First-principles data

r²SCAN+rVV10 gives tetragonal InGaP$_{2}$(100) [zincblende (110)] grown on rhombohedral AlF$_{3}$(10$\bar{1}$4) a work of separation (WoS) of 0.68 J/m^2, a minimum interfacial distance of 1.99 angstrom and an interfacial dipole of -1.74 eV.

r²SCAN+rVV10 predicts that F-43m CuBr(100) on Fm-3m Ar(100) has a work of separation (WoS) of 0.115 J/m^2, a minimum interfacial distance of 3.74 angstrom and an interfacial dipole of 0.0948 eV.

r²SCAN+rVV10 gives hexagonal MoSe$_{2}$(0001) grown on rhombohedral Al$_{2}$O$_{3}$(0001) a work of separation (WoS) of 0.48 J/m^2, a minimum interfacial distance of 2.80 angstrom and an interfacial dipole of -0.38 eV.

r²SCAN+rVV10 gives Im-3m Mo(110) on P4/mmm MnAl(201) a work of separation (WoS) of 4.27 J/m^2, a minimum interfacial distance of 2.43 angstrom and a contact potential of 0.40 eV.

r²SCAN+rVV10 predicts that trigonal MgCl$_{2}$(0001) grown on tetragonal AuI(001) has a work of separation (WoS) of 0.17 J/m^2, a minimum interfacial distance of 3.74 angstrom and an interfacial dipole of 0.01 eV.

r²SCAN+rVV10 predicts that tetragonal CoPt(001) grown on tetragonal MoB(001) has a work of separation (WoS) of 4.66 J/m^2, a minimum interfacial distance of 1.96 angstrom and a contact potential of -0.31 eV.

r²SCAN+rVV10 predicts that tetragonal CoSn$_{2}$(110) grown on monoclinic CuNbO$_{3}$(021) (remark: this method failed a lab check: work of separation) has a work of separation (WoS) of 0.78 J/m^2.

r²SCAN+rVV10 predicts that a film of Cu(111) on Si$_{2}$N$_{2}$O(010) (sinoite structure) (remark: this method failed its lab check) has an interfacial cleavage energy of 1.75 J/m^2, a metal–substrate work of adhesion W$_{a}$ (not exceeding 2σ_metal) of 1.75 J/m^2 and a contact angle θ of 93 deg.

r²SCAN+rVV10 gives a film of NiAl(110) on MgAl$_{2}$O$_{4}$(001) (spinel structure) (remark: this method failed a lab check: a work of adhesion's change between two substrates) an interfacial cleavage energy of 0.590 J/m^2, a metal–substrate work of adhesion W$_{a}$ (not exceeding 2σ_metal) of 0.586 J/m^2 and a contact angle θ of 135 deg.

r²SCAN+rVV10 predicts that tetragonal Pd$_{4}$S(100) grown on hexagonal Ti(0001) has a work of separation (WoS) of 5.41 J/m^2, a minimum interfacial distance of 2.58 angstrom and a contact potential of 0.279 eV.

r²SCAN+rVV10 gives tetragonal CoPt(001) grown on tetragonal Cu$_{2}$CdSiTe$_{4}$(001) (remark: this method failed a lab check: work of separation) a work of separation (WoS) of 1.84 J/m^2.

r²SCAN+rVV10 predicts that hexagonal SrAg$_{5}$(0001) grown on rhombohedral PdCoO$_{2}$(0001) has a work of separation (WoS) of 3.66 J/m^2, a minimum interfacial distance of 2.14 angstrom and a contact potential of -4.15 eV.

r²SCAN+rVV10 gives hexagonal CdS(11$\bar{2}$0) grown on tetragonal AlGaAs$_{2}$(100) [zincblende (110)] a work of separation (WoS) of 0.79 J/m^2, a minimum interfacial distance of 2.24 angstrom and an interfacial dipole of -0.07 eV.

r²SCAN+rVV10 predicts that tetragonal Ga$_{2}$AsP(112) [zincblende (110)] grown on tetragonal InGaP$_{2}$(100) [zincblende (110)], fit 4 has an interfacial separation energy per unit area of 1.88 J/m^2, a minimum distance across the interface of 2.35 angstrom and an interfacial dipole of -0.13 eV.

r²SCAN+rVV10 predicts that monoclinic CuAl(001) grown on cubic YMg(100) has a work of separation (WoS) of 3.05 J/m^2, a minimum interfacial distance of 2.65 angstrom and a contact potential of 1.42 eV.

r²SCAN+rVV10 gives tetragonal InGaSb$_{2}$(100) [zincblende (110)] grown on hexagonal SrCuAs(10$\bar{1}$0) a work of separation (WoS) of 0.81 J/m^2, a minimum interfacial distance of 2.55 angstrom and an interfacial dipole of 0.80 eV.

r²SCAN+rVV10 predicts that orthorhombic CuSe$_{2}$(010) grown on cubic BP(110) (remark: this method failed a lab check: work of separation) has a work of separation (WoS) of 0.985 J/m^2.

r²SCAN+rVV10 predicts that P21/c Co2Al9(101) on P-3m1 Sc2C(0001) has a work of separation (WoS) of 2.69 J/m^2, a minimum interfacial distance of 2.41 angstrom and a contact potential of -0.10 eV.

r²SCAN+rVV10 gives cubic GaP(100) grown on cubic MgSe(100) a work of separation (WoS) of 0.957 J/m^2, a minimum interfacial distance of 2.66 angstrom and an interfacial dipole of 0.690 eV.

r²SCAN+rVV10 gives tetragonal Zn$_{3}$P$_{2}$(100) grown on cubic Cu$_{3}$NbS$_{4}$(110), fit 2 a work of separation (WoS) of 0.923 J/m^2, a minimum interfacial distance of 2.22 angstrom and an interfacial dipole of -0.0283 eV.

r²SCAN+rVV10 gives Fm-3m NiSi2(111) on P-4m2 InGaAs2(100) [zincblende (110)] (remark: this method failed a lab check: work of separation) a work of separation (WoS) of 1.10 J/m^2.

r²SCAN+rVV10 gives cubic BaTe(100) grown on orthorhombic P(010) a work of separation (WoS) of 0.415 J/m^2, a minimum interfacial distance of 3.40 angstrom and an interfacial dipole of -0.454 eV.

r²SCAN+rVV10 predicts that hexagonal ZnO(10$\bar{1}$0) grown on 6H SiC(0001)B has a work of separation (WoS) of 3.60 J/m^2, a minimum interfacial distance of 1.66 angstrom and an interfacial dipole of -0.79 eV.

r²SCAN+rVV10 predicts that tetragonal Ti$_{5}$Te$_{4}$(110) grown on NaCl-type InTe(110) has a work of separation (WoS) of 0.641 J/m^2, a minimum interfacial distance of 2.83 angstrom and a contact potential of -0.612 eV.

r²SCAN+rVV10 predicts that cubic BP(110) grown on cubic ZnS(110) has a work of separation (WoS) of 1.02 J/m^2, a minimum interfacial distance of 1.93 angstrom and an interfacial dipole of 0.89 eV.

r²SCAN+rVV10 gives SiO$_{2}$(001) (I$\bar{4}$2d) grown on hexagonal AlN(10$\bar{1}$0) a work of separation (WoS) of 1.87 J/m^2, a minimum interfacial distance of 1.71 angstrom and an interfacial dipole of 2.02 eV.

r²SCAN+rVV10 predicts that tetragonal WSi$_{2}$(001) grown on defect chalcopyrite ZnAl$_{2}$Te$_{4}$(100) (remark: this method failed a lab check: work of separation) has a work of separation (WoS) of 0.512 J/m^2.

r²SCAN+rVV10 predicts that cubic LaMg(100) grown on orthorhombic ZrSi(010) has a work of separation (WoS) of 2.18 J/m^2, a minimum interfacial distance of 2.77 angstrom and a contact potential of -2.03 eV.

r²SCAN+rVV10 gives P63/mmc Ta3AlC2(0001) on Pm-3m LuPd(111) a work of separation (WoS) of 3.35 J/m^2, a minimum interfacial distance of 2.64 angstrom and a contact potential of 1.14 eV.

r²SCAN+rVV10 gives Cs2PtCl6(110) with a tetragonal YSi2(001) overlayer (remark: this method failed a lab check: work of separation) a work of separation (WoS) of 0.300 J/m^2.

r²SCAN+rVV10 predicts that Fm-3m Au(100) on P41212 Ti5Si4(001) has a work of separation (WoS) of 3.53 J/m^2, a minimum interfacial distance of 2.44 angstrom and a contact potential of 1.54 eV.

r²SCAN+rVV10 predicts that rhombohedral AlF$_{3}$(01$\bar{1}$2) grown on cubic InSb(110) has a work of separation (WoS) of 0.33 J/m^2, a minimum interfacial distance of 2.33 angstrom and an interfacial dipole of 1.03 eV.